DFT results

At the r²SCAN+U level, KNa2FeO3 (Pnma) shows a 3p orbital population per K atom (occupied states) of 6.0, a potassium 3p band centre (filled states only, valence band top at zero) of -12.93 eV, a 3d orbital population per Fe atom (occupied states) of 5.8, an iron 3d band centre (filled states only, valence band top at zero) of -4.61 eV, a 2p orbital population per O atom (occupied states) of 5.3 and an oxygen 2p band centre (filled states only, valence band top at zero) of -1.70 eV.
According to r²SCAN, BiAlAsO6 (P-31c) has a 4s orbital population per As atom (occupied states) of 0.7, a normalized first moment of the occupied As 4s projected density of states about E_F of -9.97 eV, a 4p orbital population per As atom (occupied states) of 1.2, a normalized first moment of the occupied As 4p projected density of states about E_F of -6.07 eV, a 2p orbital population per O atom (occupied states) of 5.0 and a normalized first moment of the occupied O 2p projected density of states about E_F of -3.43 eV.
According to r²SCAN, ScPd6Cu (Fm-3m) has a 3d orbital population per Sc atom (occupied states) of 1.7, a normalized first moment of the occupied Sc 3d projected density of states about E_F of -3.09 eV, a 4d orbital population per Pd atom (occupied states) of 9.4, a normalized first moment of the occupied Pd 4d projected density of states about E_F of -2.72 eV, a 3d orbital population per Cu atom (occupied states) of 9.7 and a normalized first moment of the occupied Cu 3d projected density of states about E_F of -2.18 eV.
At the r²SCAN level, Sr3In2Ga4 (C2/m) shows a 4p orbital population per Ga atom (occupied states) of 2.6 and a normalized first moment of the occupied Ga 4p projected density of states about E_F of -2.10 eV.
According to r²SCAN+rVV10, C24H18BrCo2KO8 (P-1) has a 2p orbital population per C atom (occupied states) of 2.6, a carbon 2p band centre (filled states only, valence band top at zero) of -5.34 eV, a 2p orbital population per O atom (occupied states) of 4.7, an oxygen 2p band centre (filled states only, valence band top at zero) of -3.45 eV, a 4p orbital population per Br atom (occupied states) of 5.8 and a bromine 4p band centre (filled states only, valence band top at zero) of -0.07 eV.
At the r²SCAN+rVV10 level, GeBr2 (P21/c) shows a 4s orbital population per Ge atom (occupied states) of 1.9, a germanium 4s band centre (filled states only, valence band top at zero) of -5.87 eV, a 4p orbital population per Ge atom (occupied states) of 1.7, a 4p orbital population per Br atom (occupied states) of 5.2 and a bromine 4p band centre (filled states only, valence band top at zero) of -2.04 eV.
At the r²SCAN+rVV10 level, ottemannite Sn2S3 (Pnma) shows a 5s orbital population per Sn atom (occupied states) of 1.5, a tin 5s band centre (filled states only, valence band top at zero) of -6.54 eV, a 5p orbital population per Sn atom (occupied states) of 1.8, a 3p orbital population per S atom (occupied states) of 4.6 and a sulfur 3p band centre (filled states only, valence band top at zero) of -3.01 eV.
At the r²SCAN level, Sr2MnCu3Ge4 (P-4m2) shows a 4p orbital population per Ge atom (occupied states) of 3.4 and a normalized first moment of the occupied Ge 4p projected density of states about E_F of -2.67 eV.